Computed values

Task: estimate the r²SCAN result for Cs2CaTa2O7 (I4/mmm).
Answer: calculated direct gap Eg^dir 3.22 eV and calculated band gap with SOC 2.56 eV

Task: estimate the HSE result for Rb2Y2HfSe6 (C2/m).
Answer: calculated direct gap Eg^dir 2.93 eV, calculated band gap with SOC 2.23 eV and calculated minimum direct band gap with spin-orbit coupling 2.91 eV

Q: What does HSE give for MoF3 (molybdenum trifluoride) (R-3c)?
A: The calculated direct gap Eg^dir is 4.11 eV.

Q: What does r²SCAN+U give for NiP2TeO8 (P21/m)?
A: The calculated direct gap Eg^dir is 3.87 eV and the calculated band gap with SOC is 3.82 eV.

Q: What does HSE give for BiTiS3 (Pnma)?
A: The calculated direct gap Eg^dir is 0.87 eV.

Q: What does r²SCAN give for K4OsO6 (R-3c)?
A: The calculated direct gap Eg^dir is 1.89 eV and the calculated band gap with SOC is 1.72 eV.

Task: estimate the HSE result for ordered W0.5Mo0.5O3 (P212121).
Answer: calculated direct gap Eg^dir 4.36 eV, theoretical density 4.63 g/cm^3 and ΔE vs. competing phases 20 meV/atom

Q: What does HSE give for Cs2TiO(P2O7) (P212121)?
A: The calculated direct gap Eg^dir is 5.56 eV and the calculated band gap with SOC is 5.56 eV.